Simulation summary

[r2SCAN] tetragonal Ga5CoHf (#129): total spin moment per formula unit = 0.73 μB
[r2SCAN] triclinic Ge4SeS3 (#2): total spin moment per formula unit = 0.00 μB
[PBE+U] orthorhombic FeV3ScO8 (#36) (remark: another spin order may be lower): total spin moment per formula unit = 2.00 μB
[r2SCAN] tetragonal Mo2SrO4 (#127) (remark: the magnetic order is undecided): total spin moment per formula unit = 0.00 μB
[PBE] rhombohedral Ni3TeO6 (#146): total spin moment per formula unit = 2.0 μB
[r2SCAN+rVV10] hexagonal Sn2V (#181) (remark: another spin order may be lower): total spin moment per formula unit = 1.00 μB
[r2SCAN] tetragonal FeTa2B2 (#127): total spin moment per formula unit = 0.00 μB
[r2SCAN] Mg3Ga2Se6 (R3): total spin moment per formula unit = 0.00 μB